Simulation summary

[r²SCAN] B1 Br1 Eu2 N2 (R-3m, No. 166): unit cell volume (hexagonal axes, 18 atoms) = 373.5 Å³
[r²SCAN] Ga1 Pd1 V1 (P-62m, No. 189): unit cell volume = 132.7 Å³, number of atoms in the cell = 9
[vdW-DF3-opt1] Cr1 W2 (C2/m, No. 12): volume of the conventional unit cell (Z = 4) = 173.1 Å³, volume per atom = 14.42 Å³
[r²SCAN+U] Cl4 Cs1 W1 (Cmcm, No. 63): cell volume = 776.4 Å³, number of atoms in the cell = 24, volume per atom = 32.35 Å³
[HSE12s] C1 Rh1 Y1 (P4_2/mmc, No. 131): cell volume V = 98.61 Å³, number of formula units Z = 2
[r²SCAN+U] Sr2MnO4 (I4/mmm): volume of the unit cell = 179.3 Å³, number of atoms in the cell = 14
[TPSS] Ca1 Ge2 Pt2 Si4 Sr1 (Amm2, No. 38): unit cell volume = 378.8 Å³, number of atoms in the cell = 20
[vdW-DF] Ca1 N6 (P2_1/m, No. 11): unit-cell volume (Z = 2) = 198.7 Å³
[GGA-PBEsol] Ga1 Rh3 (I4/mmm, No. 139): unit cell volume (Z = 2) = 108.4 Å³, volume per atom = 13.55 Å³
[r²SCAN] Ag2 Mg1 O2 (R-3m, No. 166): volume of the conventional unit cell (hexagonal axes) = 192.9 Å³, number of formula units Z = 3, volume per atom = 12.86 Å³
[GGA-PBEsol] Rh1 Sn1 U1 (P-62m, No. 189): unit cell volume (9 atoms) = 181.9 Å³
[r²SCAN] Mn1 Ni6 Pt5 (P4/mmm, No. 123): unit cell volume = 156.0 Å³, number of formula units Z = 1